- Al(SO$_{4}$)(OH) (No. 15): r²SCAN percentage lattice strain Δa/a at 1% volume dilatation 0.11, percent change in lattice parameter b per 1% change in volume 0.61, relative change in cell parameter c (%) for a relative volume change of 1% 0.18
- (010) Nb$_{4}$W$_{3}$ surface (No. 8), slab thickness = 6.4 Å: EV93 near-Fermi-level density of states (DOS, window half-width ≈ 0.2 eV) 1.169 states/eV per atom
- BaGaAlO$_{4}$ (No. 5), conduction electrons: HSE06+SOC Seebeck coefficient α for a doping density of 1e+18/cm³ at 600 K -472 uV/K, Seebeck coefficient α for a doping density of 1e+19/cm³ at 600 K -277 uV/K, Seebeck coefficient α for a doping density of 1e+20/cm³ at 600 K -109 uV/K
- RbYS$_{2}$ (No. 166), N replacing S, optimal growth conditions for forming the defect: r2SCAN+rVV10 with HSE06 band edges E$_{f}$(q = +3, E$_{F}$ = E$_{VBM}$) 1.34 eV, E$_{f}$(q = +2, E$_{F}$ = E$_{VBM}$) 0.77 eV, E$_{f}$(q = 0, E$_{F}$ = E$_{VBM}$) 2.33 eV, E$_{f}$(q = -1, E$_{F}$ = E$_{VBM}$) 3.26 eV
- Ca$_{6}$CuAg$_{5}$ (No. 65): r²SCAN Bader volume averaged over Ca sites 15.1 Å³, Bader volume averaged over Cu sites 31.4 Å³, Bader volume averaged over Ag sites 34.6 Å³
- TiAuIn (No. 216): GW (G0W0@HSE06) calculated lowest direct band-gap energy E$_{dir}$ 1.289 eV
- monoclinic AlNbO4 (C2/m): r2SCAN, quasi-harmonic to first order average linear CTE at 300 K (r2SCAN) 3.5 ppm/K, average linear thermal expansion coefficient from 300 to 1000 K calculated with r2SCAN 4.9 ppm/K, average Grüneisen parameter at 300 K (r2SCAN) 0.79, isochoric temperature derivative of pressure at 300 K from r2SCAN 1.95 MPa/K
- Ce$_{3}$NiPt$_{2}$Pb$_{2}$Sn (No. 38): r²SCAN DOS(E$_{F}$) 0.58 per eV per atom
- ilmenite-type cadmium titanium oxide: optB86b-vdW calculated density 5.82 g/cm³, energy above the lowest-energy combination of other phases -25 meV per atom [experimental value: density 5.8 g/cm³ (ilmenite)]
- C$_{6}$H$_{3}$I$_{3}$ (No. 19), under an applied pressure of 1.5 GPa: rev-vdW-DF2 direction-averaged hole mass m$_{h}$ (harmonic mean) 1.294 m0
- Al$_{2}$CS (No. 115), C on the Al site: HSE06 ε(+1/0) − E$_{v}$ 1.15 eV, donor ionization energy (+1/0) 0.04 eV
- TiSeS (No. 10): r2SCAN+rVV10 lightness in the CIE L*a*b* color space 69, CIELAB a* (+ red, − green) 2, b* coordinate in CIELAB colour space 16, C* 16
- (101) FeCoSn$_{4}$ surface (No. 97), outermost layer a half-occupied layer of Sn, subsurface Sn and Co: r²SCAN work function φ 4.25 eV
- Cu$_{2}$CdGeTe$_{3}$S (No. 8), hole carriers: r2SCAN+SOC (remark: The undoped crystal's own electrons and holes change the coefficient by 10 μV/K or more up to 10¹⁸ per cm³ at 300 K, up to 10¹⁹ at 600 K and up to 10²⁰ at 900 K, and the second set's often at heavier doping and lower temperature too. Those values, of which some even have their sign reversed, hang on the gap, and on giving electrons and holes the same relaxation time. r2SCAN usually makes a gap too narrow. HSE06 gives these bands a gap of 0.66 eV) Seebeck coefficient α for a doping density of 1e+18/cm³ at 600 K -34 uV/K, Seebeck coefficient α for a doping density of 1e+19/cm³ at 600 K 187 uV/K, Seebeck coefficient α for a doping density of 1e+20/cm³ at 600 K 175 uV/K, Seebeck coefficient α for a doping density of 1e+21/cm³ at 600 K 90 uV/K
- Mg$_{3}$WN$_{4}$ (No. 31): r²SCAN BTE-calculated LTC along the a axis at 300 K using r2SCAN 38.32 W/m-K, phonon thermal conductivity along b at 300 K from r²SCAN Boltzmann transport calculations 31.25 W/m-K, κ$_{L}$,c(300 K) from DFT (r2SCAN) + phonon BTE 40.50 W/m-K, phonon MFP at 50% of cumulative κ$_{L}$ at 300 K from the Boltzmann transport equation with r2SCAN 202.6 nm, mean κ$_{lat}$ at 300 K with no phonon–isotope scattering (r2SCAN phonon BTE) 38.14 W/m-K, Γ$_{4ph}$/Γ$_{total}$ of heat-carrying phonons at 300 K (r2SCAN, BTE) 2.2 %
- LaBiO$_{3}$ (No. 161): r²SCAN upper bound on the polarization switching barrier 143 meV per atom, upper bound on the polar well depth 143 meV per atom, total-energy difference E(nonpolar reference) − E(polar) 143 meV per atom
- lead(IV) sulfide (No. 140): r2SCAN+SOC r²SCAN energy gap with spin-orbit interaction 0.00 eV
- C$_{9}$H$_{7}$NS$_{2}$ (No. 14): r2SCAN+rVV10 valence-band separation E$_{v1}$ − E$_{v2}$ 0.00 eV
- MgZrN$_{2}$ (No. 166), (0001) biaxial strain, ε = -2%: r2SCAN+rVV10 total energy per atom referenced to zero strain 16.10 meV per atom, average of the two in-plane principal stresses (tension taken as positive) -11.44 GPa
- BaSF (No. 12): r²SCAN frequency of the highest phonon mode 496 cm-1, DOS-weighted average phonon frequency ω$_{av}$ 174 cm-1, Debye temperature θ$_{D}$ from the average phonon frequency 335 K, largest phonon band gap 156 cm-1, ZPVE 32.4 meV per atom, constant-volume specific heat (Cv, 298 K) 0.369 J/g·K
- dicalcium uranate (No. 14): r²SCAN C$_{44}$ 39.5 GPa, C$_{55}$ 31.1 GPa, C$_{66}$ 16.4 GPa, C$_{15}$ 2.8 GPa, C$_{25}$ -9.6 GPa, C$_{35}$ 1.9 GPa
- MnAl$_{2}$WO$_{8}$ (No. 65): r2SCAN+U m$_{e}$* (DOS) 1.2 m0, conduction band effective density of states N$_{c}$ at 300 K 3.1e+19 cm⁻³, separation between the lowest conduction band and the next one of the same spin 0.33 eV, m$_{h}$ 1.9 m0, density-of-states mass m$_{d}$* for holes 1.9 m0, effective DOS N$_{v}$ (T = 300 K) 6.8e+19 cm⁻³
- RhPtSi (No. 216): HSE06 near-Fermi-level density of states (DOS, window half-width ≈ 0.2 eV) 0.256 states/eV per atom, Fermi velocity averaged over the Fermi surface 11.50 10⁵ m/s
- MgZn$_{2}$Fe$_{3}$O$_{8}$ (No. 166): r2SCAN+U magnitude of the Zn quadrupole coupling constant 0.974 MHz, position of the highest-frequency peak in the zinc NQR spectrum 0.292 MHz, electric field gradient V$_{zz}$ at Fe 2.43 ×10²¹ V/m², asymmetry parameter η of the Fe EFG tensor 0.34